First-principles data

| Compound | Space group | Case | Theory | Result |
|---|---|---|---|---|
| wurtzite-derived MoZn3N4 | - | (001) facet, outermost layer 3 N, subsurface Zn3Mo and, on the other side, outermost layer N, subsurface Zn3Mo | r²SCAN | mean surface energy γ 1.39 J m⁻²; position of filled surface states above the valence band edge 0.40 eV; energy of the lowest unoccupied surface state below the CBM 0.29 eV; average isotropic surface stress (positive = tensile) -1.9 N/m |
| orthorhombic PdBa3As4 | Immm | - | r²SCAN | ρ_calc 5.542 g/cm³; mean NN distance 2.827 Å; a-axis lattice constant 5.128 Å; b 5.845 Å; lattice parameter c 16.36 Å; average distance from the Ba site to its first coordination shell 3.368 Å |
| CaCrSi4O10 | P4/ncc | at 300 K | r²SCAN+U | third-order force as a percentage of the second-order force for classical thermal displacements 14 |
| monoclinic ZnNa2O2 | P21/c | - | HSE | calculated smallest valence-to-conduction band separation at the same k-point 3.12 eV; calculated band gap in the presence of spin-orbit coupling 3.12 eV |
| tetragonal InK3Br4 | I4/mmm | +3.6% biaxial strain in the (001) plane, other dimensions held | HSE | calculated lowest direct bandgap 3.375 eV |
| hexagonal Ga5Sr5Si | P-6m2 | - | r²SCAN | EFG tensor eigenvalue Vzz for Si -0.42 ×10²¹ V/m²; Si-site field-gradient asymmetry parameter 0.00 |
| monoclinic C6H6OS4 | Cc | - | r²SCAN+rVV10 | heat of formation -0.07 eV per atom |
| Hf2ZrTi3N6 | C2/m | - | r²SCAN+rVV10 | heat of formation -1.98 eV per atom |